At the r²SCAN+rVV10 level, Cs$_{2}$Hf(BO$_{3}$)$_{2}$ in R$\bar{3}$m shows a volume of the conventional unit cell (hexagonal axes, Z = 3) of 502.9 Å³.
At the r²SCAN+U level, BaAgCoF$_{6}$ (barium silver cobalt fluoride) in I$\bar{4}$ shows a volume of the conventional unit cell of 248.2 Å³ and a number of atoms in the cell of 18.
According to rVV10, Si$_{2}$TiS$_{3}$Se$_{3}$ in P3m1 has a volume of the conventional unit cell of 185.4 Å³ and a number of formula units Z of 1.
According to r²SCAN+U, K$_{3}$Co$_{4}$O$_{8}$ (potassium cobalt oxide) in P4mm has a volume of the conventional unit cell (15 atoms) of 226.8 Å³.
According to r²SCAN50, Cs$_{2}$InCrCl$_{6}$ (cesium indium chromium chloride) in Fm$\bar{3}$m (remark: not the ground state) has a volume of the conventional unit cell of 1223 Å³, a number of atoms in the cell of 40 and a volume per atom of 30.57 Å³.
According to PBEsol, Cu2CdGeSSe3 in Cm has a volume of the conventional unit cell of 349.2 Å³, a number of atoms in the cell of 16 and a volume per atom of 21.83 Å³.
At the r2SCAN level, CuBeAl$_{2}$GeAs$_{3}$S$_{2}$ in C222 shows a volume of the conventional unit cell of 792.4 Å³ and a number of atoms in the cell of 40.
At the LDA level, the Ti-Mo compound TiMo$_{2}$ in Cmme shows a volume of the conventional unit cell of 183.1 Å³ and a number of formula units Z of 4.
At the PBEsol level, Ba$_{4}$ZrTiSn$_{2}$O$_{12}$ in I4/mmm shows a volume of the conventional unit cell (40 atoms) of 554.9 Å³.
At the r2SCAN level, AlB$_{3}$O$_{6}$ in P6$_{3}$mc shows a volume of the conventional unit cell (Z = 2) of 211.4 Å³ and a volume per atom of 10.57 Å³.
According to PBEsol, Li2InAsI6 in R-3, #148 has a volume of the conventional unit cell (hexagonal axes, Z = 3) of 1054 Å³ and a volume per atom of 35.12 Å³.
At the r2SCAN level, LiRh$_{2}$Ge$_{2}$ (lithium rhodium germanide) in P4/mbm shows a volume of the conventional unit cell of 145.7 Å³ and a number of formula units Z of 2.
At the PBEsol level, Cd5BeSSe5 in P3m1 shows a volume of the conventional unit cell (12 atoms) of 310.5 Å³.
According to PET-OMat-S (machine-learned potential), Ga3AlO6 in R3 has a volume of the conventional unit cell (hexagonal axes) of 292.3 Å³ and a number of atoms in the cell of 30.
At the PET-OMat-S (machine-learned potential) level, NbCrN$_{2}$ (niobium chromium nitride) in P3m1 shows a volume of the conventional unit cell (4 atoms) of 48.15 Å³.
At the r2SCAN level, Zr$_{4}$WMoC$_{2}$N$_{2}$ in Pmma shows a volume of the conventional unit cell of 267.0 Å³ and a number of formula units Z of 2.
According to PBEsol, the Zr-Ag compound ZrAg$_{2}$ in I4/mmm has a volume of the conventional unit cell (6 atoms) of 109.8 Å³.
At the PET-MAD-S 1.6 (machine-learned potential) level, InGaAl2N4 in Pmm2 shows a volume of the conventional unit cell of 94.44 Å³, a number of formula units Z of 1 and a volume per atom of 11.80 Å³.
At the r2SCAN level, Cs$_{2}$ThCl$_{6}$ (cesium thorium chloride) in Fm$\bar{3}$m shows a volume of the conventional unit cell of 1270 Å³ and a number of atoms in the cell of 36.
According to r²SCAN+rVV10, Gd$_{5}$Sb$_{3}$ (gadolinium antimonide) in P6$_{3}$/mcm has a volume of the conventional unit cell (16 atoms) of 452.5 Å³ and a volume per atom of 28.28 Å³.
According to HSE06+D3, TlIn$_{2}$O$_{3}$(OH)$_{3}$ in Pnma has a volume of the conventional unit cell (48 atoms) of 508.3 Å³.
At the r²SCAN+rVV10 level, TlBF$_{4}$ in Pnma shows a volume of the conventional unit cell (24 atoms) of 353.8 Å³.
At the PBEsol level, Pb$_{2}$Si (lead silicide) in Fm$\bar{3}$m shows a volume of the conventional unit cell (Z = 4) of 341.1 Å³.
At the PBEsol level, the Pt-Ni-Ag compound Pt$_{5}$NiAg$_{4}$ in P4/mmm shows a volume of the conventional unit cell (Z = 1) of 151.2 Å³.